{"compound": "AuSn2 with Ni on 3 of 8 Au sites and Pb on 8 of 16 Sn sites", "method": "r2SCAN", "remark": "it fails the test of stability", "volume change on formation from the elements [%]": 0.340, "formation enthalpy [eV/atom]": -0.0739, "signed distance to the convex hull of competing phases (negative if stable) [eV/atom]": 0.075}
{"compound": "Ni6Sb2P", "space_group": "P-62m", "method": "r2SCAN", "energy above hull (E_hull) [meV atom⁻¹]": 111, "atomisation energy per atom [eV per atom]": 4.24, "DOS(EF) [per eV per atom]": 0.67, "unrenormalized Sommerfeld coefficient γ0 [mJ/(mol K²)]": 14.22, "ρ [g/cc]": 8.62, "spin-orbit-corrected formation energy per atom [eV per atom]": -0.195}